With r2SCAN+U, we obtain for Ba3BiPu2O9 (Cm) a cell volume of 513.0 Å³ and a number of formula units Z of 2.
Calculations on Cd3ZnTe4 (#6) with DFT (PBEsol) yield a cell volume of 260.1 Å³ and a number of formula units Z of 1.
Calculations on ZrSi2N4 (#122) with DFT (PBE) yield a cell volume of 300.4 Å³, a number of formula units Z of 4 and a volume per atom of 10.73 Å³.
With r2SCAN meta-GGA, we obtain for Sr2Ag2ZrSe5 (#12) a cell volume of 508.8 Å³ and a number of atoms in the cell of 20.
Calculations on Nb3Cu4Ag2 (#139) with r2SCAN meta-GGA yield a cell volume (Z = 2) of 270.7 Å³.
With r2SCAN meta-GGA, we obtain for Ag2ZnSc2S5 (Cm) a cell volume of 463.8 Å³, a number of formula units Z of 2 and a volume per atom of 23.19 Å³.
Calculations on Ba2TaSnO6 (#225) with r2SCAN meta-GGA yield a cell volume (40 atoms) of 598.7 Å³.
With r2SCAN meta-GGA, we obtain for Ca3AsBr3 (Pm-3m) a cell volume (Z = 1) of 208.5 Å³.
With AM05, we obtain for Nb3W5 (#25) a cell volume (Z = 1) of 131.9 Å³.
Calculations on Na2FeCuAs2 (#72) with r2SCAN meta-GGA yield a cell volume of 450.7 Å³ and a number of formula units Z of 4.
Calculations on LiTi3O4 (#38) with r2SCAN meta-GGA yield a cell volume of 147.2 Å³, a number of formula units Z of 2 and a volume per atom of 9.200 Å³.
Calculations on Na2LiSb (#225) with PET-OMat-S+D3(BJ) (machine-learned potential) yield a cell volume (16 atoms) of 368.7 Å³ and a volume per atom of 23.05 Å³.
With DFT (PBEsol), we obtain for Ba3Zr2TiO9 (#123) a cell volume of 209.5 Å³, a number of atoms in the cell of 15 and a volume per atom of 13.97 Å³.
Calculations on KInS (#62) with PET-OMAD-S (machine-learned potential) yield a cell volume (12 atoms) of 323.5 Å³.
With r2SCAN+rVV10, we obtain for LiNpSnCl6 (#163) a cell volume (18 atoms) of 483.3 Å³.
With r2SCAN+rVV10, we obtain for Cs3LiNp3S8 (#166) a cell volume (hexagonal axes, 45 atoms) of 1354 Å³.